Compound	Symmetry	Functional	Remark	Result
HgCdTe$_2$	P3m1	r2SCAN+rVV10 with HSE06 band edges	-	p type limit above valence band -0.31 eV; n type limit below conduction band -0.45 eV
Ag2MgSiS4	I-4	r2SCAN with HSE06 band edges	-	p type limit above valence band 0.39 eV; n type limit below conduction band 1.39 eV
AlVO4	I-4	r2SCAN with HSE06 band edges	-	p type limit above valence band 1.56 eV
MgCdSn$_2$As$_4$	I-4	r2SCAN+rVV10 with HSE06 band edges	-	p type limit above valence band 0.23 eV; n type limit below conduction band -0.46 eV
BaZnO2	P3121	r2SCAN with HSE06 band edges	-	p type limit above valence band 0.41 eV; n type limit below conduction band 0.37 eV
C$_7$H$_7$NO$_6$Sr	P-1	r2SCAN+rVV10 with HSE06 band edges	only lower bounds	p type limit above valence band 2.72 eV
Zr$_2$Pt$_2$GaSb	I-42d	r2SCAN with HSE06 band edges	-	p type limit above valence band 0.30 eV; n type limit below conduction band 0.02 eV
antiperovskite Na$_3$OCl	-	r2SCAN with HSE06 band edges	only lower bounds	p type limit above valence band 0.83 eV; n type limit below conduction band -0.37 eV